orthorhombic BeSi3As2 (Cmc2_1) was studied in r²SCAN, where its total magnetic moment per formula unit equals 0.00 μB.

Within r²SCAN, tetragonal AgB5S8 (P-42m) is found to have a net moment per formula unit of 0.00 μB.

hexagonal LaCu3Zn2 (P6/mmm) was studied in r²SCAN, where its total magnetic moment per formula unit equals 0.00 μB.

Within r2SCAN+rVV10, monoclinic Cu2RuTe3 (Cm) is found to have a total spin moment of 0.00 μB per formula unit.

bunsenite (NiO) was studied in rev-vdW-DF2 (remark: not the ground state), where its magnetic moment equals 1.25 μB per formula unit.

Within r²SCAN, cubic Th3NpO8 (I-43m) (remark: the magnetic order is undecided) is found to have a net moment per formula unit of 3.0 μB.

cubic SrPt (Pm-3m) was studied in r²SCAN, where its magnetic moment per formula unit equals 0.00 μB.

Within r²SCAN, hexagonal LiBeBO3 (P6_3/m) is found to have a total spin moment of 0.00 μB per formula unit.